formula, space group, theory, volume of the conventional unit cell (Z = 4) [Å³]
CaAuCsTe₂, "Cmme, orthorhombic", HSE, 827.4